Calculations on Mg₃In (P6₃/mmc) with r²SCAN yield a total magnetic moment of 0.00 μB/formula unit. With r²SCAN, we obtain for CoPd (P63/mmc) (remark: another spin order may be lower) a magnetic moment of 2.31 μB per formula unit. Calculations on FeZnSn₂O₆ (R3) with PBEsol+SOC (remark: another spin order may be lower) yield a net moment per formula unit of 4.10 μB. With r²SCAN, we obtain for α-BaZr(PO4)2 (C2/m) a net magnetic moment of 0.00 μB per formula unit. Calculations on NaMo₃S₃ (C2/m) with r²SCAN+rVV10 yield a magnetic moment of 0.00 μB/formula unit. With r²SCAN, we obtain for Si15C12N4 (I-43m) a magnetic moment of 0.00 μB per formula unit. Calculations on Cu₁₆MgFe₇Sn₈Se₃₂ (I-42m) with r²SCAN yield a magnetic moment of 0.00 μB/formula unit. Calculations on Nb₇Fe₆ μ phase with WC (remark: other calculations of this phase find no net moment) yield a net magnetic moment of 5.67 μB per formula unit. With r²SCAN+rVV10, we obtain for La3SnSi (Cmmm) a total magnetic moment of 0.00 μB/formula unit. With r²SCAN, we obtain for EuPtAgGe₂ (I-4m2) (remark: not the ground state) a total magnetic moment of 6.89 μB/formula unit. Calculations on K₁₅MgSc₂In₁₃SnO₃₂ (Cm) with r²SCAN yield a total magnetic moment of 0.00 μB/formula unit. Calculations on YNi₂F₈ (I-42m) with PBE+U (remark: another spin order may be lower) yield a net magnetic moment of 5.00 μB per formula unit.